Calculations on I6 Np1 V1 (P-31m) with r2SCAN+U+rVV10 yield an electron effective mass of 5.50 m_e.
With PBEsol, we obtain for Al5 As4 In1 P2 (P3m1) (pressurized to 1 GPa) an electron effective mass of 0.34 m_e.
Calculations on Cd2 S1 Se1 (P3m1) with r2SCAN yield an electron effective mass of 0.12 m_e.
With r2SCAN, we obtain for full-Heusler Ru<sub>2</sub>TiSi an electron effective mass of 0.46 m_e.